Q: What does r²SCAN+rVV10 give for La3BiO2 (C2/m)?
A: The magnetic moment is 1.0 μB/formula unit.